First-principles data

CsKTa2O6 (Fm-3m) was studied in rMS-RPBEl (remark: doubtful: the cell and its end members may not have kept one structure), where its KTaO3–CsTaO3 mixing energy (Pm-3m endmembers as reference) equals 12.32 meV atom⁻¹.